| Crystal | Symmetry | Theory | Result |
|---|---|---|---|
| ordered MgS0.5Se0.5 | R-3m, rhombohedral | RPBE | volume of the unit cell (hexagonal axes) 244.5 Å³; number of atoms in the cell 12; volume per atom 20.38 Å³ |
| SrRu2O6 | P-31m | vdW-DF3-opt1 | volume of the unit cell (Z = 1) 120.3 Å³ |